At the r²SCAN level, MgAuGa in P-62m shows an isochoric heat capacity (50 K) of 29.1 J/(mol K), an isochoric heat capacity (100 K) of 53.1 J/(mol K), an isochoric heat capacity (200 K) of 67.8 J/(mol K), an isochoric heat capacity (298 K) of 71.7 J/(mol K), an isochoric heat capacity (600 K) of 74.1 J/(mol K) and an isochoric heat capacity (1000 K) of 74.4 J/(mol K).
At the r2SCAN+rVV10 level, Ag2In2SeS3 in C2 shows an isochoric heat capacity (50 K) of 79.2 J/(mol K), an isochoric heat capacity (100 K) of 128.8 J/(mol K), an isochoric heat capacity (200 K) of 172.8 J/(mol K), an isochoric heat capacity (298 K) of 186.4 J/(mol K), an isochoric heat capacity (600 K) of 196.0 J/(mol K) and an isochoric heat capacity (1000 K) of 198.4 J/(mol K).
At the r²SCAN level, tetragonal PrBi2O4Cl in P4/mmm shows an isochoric heat capacity (50 K) of 49.6 J/(mol K), an isochoric heat capacity (100 K) of 96.0 J/(mol K), an isochoric heat capacity (200 K) of 148.8 J/(mol K), an isochoric heat capacity (298 K) of 172.0 J/(mol K), an isochoric heat capacity (600 K) of 192.0 J/(mol K) and an isochoric heat capacity (1000 K) of 196.8 J/(mol K).
According to r²SCAN, orthorhombic DyZn2 in Imma has an isochoric heat capacity (50 K) of 32.7 J/(mol K), an isochoric heat capacity (100 K) of 57.6 J/(mol K), an isochoric heat capacity (200 K) of 69.6 J/(mol K), an isochoric heat capacity (298 K) of 72.3 J/(mol K), an isochoric heat capacity (600 K) of 74.1 J/(mol K) and an isochoric heat capacity (1000 K) of 74.7 J/(mol K).